Simulation summary

| formula | symmetry | case | method | remark | result |
|---|---|---|---|---|---|
| Al2 Ba1 Se4 | Cccm | conduction electrons | HSE06 with spin–orbit coupling | - | Seebeck coefficient at 900 K (doping 1e+18 per cm³) -602 μV/K; Seebeck coefficient at 900 K (doping 1e+19 per cm³) -406 μV/K; Seebeck coefficient at 900 K (doping 1e+20 per cm³) -227 μV/K; Seebeck coefficient at 900 K (doping 1e+21 per cm³) -94 μV/K |
| Ga7 Se10 | R32 | p-type transport | r²SCAN with spin–orbit coupling | The holes are so heavy that they may hop rather than move in bands, which the calculation assumes | Seebeck coefficient at 900 K (doping 1e+18 per cm³) 756 μV/K; Seebeck coefficient at 900 K (doping 1e+19 per cm³) 557 μV/K; Seebeck coefficient at 900 K (doping 1e+20 per cm³) 359 μV/K; Seebeck coefficient at 900 K (doping 1e+21 per cm³) 164 μV/K |
| Zn2(PO4)(OH) (zinc hydroxyphosphate) | P-1 | p-type transport | HSE06 with spin–orbit coupling | - | Seebeck coefficient at 900 K (doping 1e+18 per cm³) 817 μV/K; Seebeck coefficient at 900 K (doping 1e+19 per cm³) 618 μV/K; Seebeck coefficient at 900 K (doping 1e+20 per cm³) 420 μV/K; Seebeck coefficient at 900 K (doping 1e+21 per cm³) 221 μV/K |
| Cd1 Mg2 O3 | Cc | p-type transport | HSE06 with spin–orbit coupling | - | Seebeck coefficient at 900 K (doping 1e+18 per cm³) 846 μV/K; Seebeck coefficient at 900 K (doping 1e+19 per cm³) 648 μV/K; Seebeck coefficient at 900 K (doping 1e+20 per cm³) 450 μV/K; Seebeck coefficient at 900 K (doping 1e+21 per cm³) 254 μV/K |
| zinc-blende AlAs | F-43m | holes | r²SCAN with spin–orbit coupling | - | Seebeck coefficient at 900 K (doping 1e+18 per cm³) 687 μV/K; Seebeck coefficient at 900 K (doping 1e+19 per cm³) 490 μV/K; Seebeck coefficient at 900 K (doping 1e+20 per cm³) 298 μV/K; Seebeck coefficient at 900 K (doping 1e+21 per cm³) 138 μV/K |
| Mo4 O15 Y2 | P2_1/c | p-type transport | HSE06 with spin–orbit coupling | The holes are so heavy that they may hop rather than move in bands, which the calculation assumes | Seebeck coefficient at 900 K (doping 1e+18 per cm³) 839 μV/K; Seebeck coefficient at 900 K (doping 1e+19 per cm³) 641 μV/K; Seebeck coefficient at 900 K (doping 1e+20 per cm³) 443 μV/K; Seebeck coefficient at 900 K (doping 1e+21 per cm³) 245 μV/K |
| Mo3 Se2 Te6 W1 | P-6m2 | p-type transport | r²SCAN with spin–orbit coupling | The undoped crystal's own electrons and holes change the coefficient by 10 μV/K or more up to 10¹⁹ per cm³ at 600 K and up to 10²⁰ at 900 K, and the second set's often at heavier doping and lower temperature too. Those values, of which some even have their sign reversed, hang on the gap, and on giving electrons and holes the same relaxation time. r2SCAN usually makes a gap too narrow | Seebeck coefficient at 900 K (doping 1e+18 per cm³) -130 μV/K; Seebeck coefficient at 900 K (doping 1e+19 per cm³) -17 μV/K; Seebeck coefficient at 900 K (doping 1e+20 per cm³) 292 μV/K; Seebeck coefficient at 900 K (doping 1e+21 per cm³) 161 μV/K |
| Hg3SeS2 | Cmc21 | holes | r²SCAN with spin–orbit coupling | The undoped crystal's own electrons and holes change the coefficient by 10 μV/K or more up to 10¹⁹ per cm³ at 300 K, up to 10²⁰ at 600 K and up to 10²⁰ at 900 K, and the second set's often at heavier doping and lower temperature too. Those values, of which some even have their sign reversed, hang on the gap, and on giving electrons and holes the same relaxation time. r2SCAN can close a real gap. HSE06 gives these bands a gap of 0.23 eV | Seebeck coefficient at 900 K (doping 1e+18 per cm³) -56 μV/K; Seebeck coefficient at 900 K (doping 1e+19 per cm³) -32 μV/K; Seebeck coefficient at 900 K (doping 1e+20 per cm³) 162 μV/K; Seebeck coefficient at 900 K (doping 1e+21 per cm³) 131 μV/K |
| cinnabar-type mercury oxide | - | p-type transport | r²SCAN with spin–orbit coupling | - | Seebeck coefficient at 900 K (doping 1e+18 per cm³) 814 μV/K; Seebeck coefficient at 900 K (doping 1e+19 per cm³) 621 μV/K; Seebeck coefficient at 900 K (doping 1e+20 per cm³) 423 μV/K; Seebeck coefficient at 900 K (doping 1e+21 per cm³) 228 μV/K |
| As4 Hg1 Mg1 Si2 | I-4 | p-type transport | HSE06 with spin–orbit coupling | - | Seebeck coefficient at 900 K (doping 1e+18 per cm³) 709 μV/K; Seebeck coefficient at 900 K (doping 1e+19 per cm³) 512 μV/K; Seebeck coefficient at 900 K (doping 1e+20 per cm³) 321 μV/K; Seebeck coefficient at 900 K (doping 1e+21 per cm³) 151 μV/K |
| Ga4 Hg1 Sb4 Te1 | R3m | p-type transport | r²SCAN with spin–orbit coupling | The undoped crystal's own electrons and holes change the coefficient by 10 μV/K or more up to 10¹⁸ per cm³ at 300 K, up to 10¹⁹ at 600 K and up to 10¹⁹ at 900 K, and the second set's often at heavier doping and lower temperature too. Those values, of which some even have their sign reversed, hang on the gap, and on giving electrons and holes the same relaxation time. r2SCAN can close a real gap. HSE06 gives these bands a gap of 0.34 eV | Seebeck coefficient at 900 K (doping 1e+18 per cm³) -149 μV/K; Seebeck coefficient at 900 K (doping 1e+20 per cm³) 153 μV/K |
| Al2 Ru1 | Fddd | conduction electrons | r²SCAN with spin–orbit coupling | The undoped crystal's own electrons and holes change the coefficient by 10 μV/K or more up to 10¹⁹ per cm³ at 300 K, up to 10²⁰ at 600 K and up to 10²⁰ at 900 K, and the second set's often at heavier doping and lower temperature too. Those values, of which some even have their sign reversed, hang on the gap, and on giving electrons and holes the same relaxation time. HSE06 gives these bands a gap of 0.58 eV | Seebeck coefficient at 900 K (doping 1e+18 per cm³) 72 μV/K; Seebeck coefficient at 900 K (doping 1e+19 per cm³) 50 μV/K; Seebeck coefficient at 900 K (doping 1e+20 per cm³) -182 μV/K; Seebeck coefficient at 900 K (doping 1e+21 per cm³) -210 μV/K |
| antifluorite lithia | - | p-type transport | r²SCAN with spin–orbit coupling | - | Seebeck coefficient at 900 K (doping 1e+18 per cm³) 882 μV/K; Seebeck coefficient at 900 K (doping 1e+19 per cm³) 684 μV/K; Seebeck coefficient at 900 K (doping 1e+20 per cm³) 485 μV/K; Seebeck coefficient at 900 K (doping 1e+21 per cm³) 290 μV/K |
| Ca1 O4 Rh2 | Pnma | conduction electrons | HSE06 with spin–orbit coupling | - | Seebeck coefficient at 900 K (doping 1e+18 per cm³) -724 μV/K; Seebeck coefficient at 900 K (doping 1e+19 per cm³) -527 μV/K; Seebeck coefficient at 900 K (doping 1e+20 per cm³) -335 μV/K; Seebeck coefficient at 900 K (doping 1e+21 per cm³) -175 μV/K |
| As2 Be2 Mg1 | P-3m1 | conduction electrons | r²SCAN with spin–orbit coupling | The undoped crystal's own electrons and holes change the coefficient by 10 μV/K or more up to 10¹⁸ per cm³ at 900 K, and the second set's often at heavier doping and lower temperature too. Those values hang on the gap, and on giving electrons and holes the same relaxation time. r2SCAN usually makes a gap too narrow. HSE06 gives these bands a gap of 0.84 eV | Seebeck coefficient at 900 K (doping 1e+18 per cm³) -448 μV/K; Seebeck coefficient at 900 K (doping 1e+19 per cm³) -351 μV/K; Seebeck coefficient at 900 K (doping 1e+20 per cm³) -169 μV/K |
| Ag1 Ca1 F6 La1 | P3 | conduction electrons | r²SCAN with spin–orbit coupling | - | Seebeck coefficient at 900 K (doping 1e+18 per cm³) -598 μV/K; Seebeck coefficient at 900 K (doping 1e+19 per cm³) -400 μV/K; Seebeck coefficient at 900 K (doping 1e+20 per cm³) -210 μV/K; Seebeck coefficient at 900 K (doping 1e+21 per cm³) -66 μV/K |
| epsilon-gallium(II) selenide | - | conduction electrons | r²SCAN with spin–orbit coupling | - | Seebeck coefficient at 900 K (doping 1e+18 per cm³) -683 μV/K; Seebeck coefficient at 900 K (doping 1e+19 per cm³) -485 μV/K; Seebeck coefficient at 900 K (doping 1e+20 per cm³) -292 μV/K; Seebeck coefficient at 900 K (doping 1e+21 per cm³) -124 μV/K |
| Ba1 Cu1 La1 Se2 Te1 | Cmcm | p-type transport | r²SCAN with spin–orbit coupling | The undoped crystal's own electrons and holes change the coefficient by 10 μV/K or more up to 10¹⁸ per cm³ at 900 K, and the second set's often at heavier doping and lower temperature too. Those values hang on the gap, and on giving electrons and holes the same relaxation time. r2SCAN usually makes a gap too narrow. HSE06 gives these bands a gap of 1.56 eV | Seebeck coefficient at 900 K (doping 1e+18 per cm³) 652 μV/K; Seebeck coefficient at 900 K (doping 1e+19 per cm³) 467 μV/K; Seebeck coefficient at 900 K (doping 1e+20 per cm³) 275 μV/K; Seebeck coefficient at 900 K (doping 1e+21 per cm³) 116 μV/K |
| Ba2 O6 Sr1 W1 | R-3 | conduction electrons | r²SCAN with spin–orbit coupling | - | Seebeck coefficient at 900 K (doping 1e+18 per cm³) -734 μV/K; Seebeck coefficient at 900 K (doping 1e+19 per cm³) -536 μV/K; Seebeck coefficient at 900 K (doping 1e+20 per cm³) -339 μV/K; Seebeck coefficient at 900 K (doping 1e+21 per cm³) -152 μV/K |
| Ga2 O5 Ti1 | C2/c | p-type transport | HSE06 with spin–orbit coupling | - | Seebeck coefficient at 900 K (doping 1e+18 per cm³) 833 μV/K; Seebeck coefficient at 900 K (doping 1e+19 per cm³) 635 μV/K; Seebeck coefficient at 900 K (doping 1e+20 per cm³) 437 μV/K; Seebeck coefficient at 900 K (doping 1e+21 per cm³) 242 μV/K |
| CaMgP2Se6 | R3 | holes | HSE06 with spin–orbit coupling | - | Seebeck coefficient at 900 K (doping 1e+18 per cm³) 787 μV/K; Seebeck coefficient at 900 K (doping 1e+19 per cm³) 589 μV/K; Seebeck coefficient at 900 K (doping 1e+20 per cm³) 391 μV/K; Seebeck coefficient at 900 K (doping 1e+21 per cm³) 199 μV/K |
| Cd4 Se3 Te1 | R3m | p-type transport | HSE06 with spin–orbit coupling | - | Seebeck coefficient at 900 K (doping 1e+18 per cm³) 264 μV/K; Seebeck coefficient at 900 K (doping 1e+19 per cm³) 314 μV/K; Seebeck coefficient at 900 K (doping 1e+20 per cm³) 132 μV/K |
| F11 Na1 Zn1 Zr2 | C2/m | p-type transport | r²SCAN with spin–orbit coupling | - | Seebeck coefficient at 900 K (doping 1e+18 per cm³) 806 μV/K; Seebeck coefficient at 900 K (doping 1e+19 per cm³) 607 μV/K; Seebeck coefficient at 900 K (doping 1e+20 per cm³) 409 μV/K; Seebeck coefficient at 900 K (doping 1e+21 per cm³) 208 μV/K |
| B12 C2 Mg1 | C2/c | p-type transport | r²SCAN with spin–orbit coupling | - | Seebeck coefficient at 900 K (doping 1e+18 per cm³) 739 μV/K; Seebeck coefficient at 900 K (doping 1e+19 per cm³) 541 μV/K; Seebeck coefficient at 900 K (doping 1e+20 per cm³) 344 μV/K; Seebeck coefficient at 900 K (doping 1e+21 per cm³) 159 μV/K |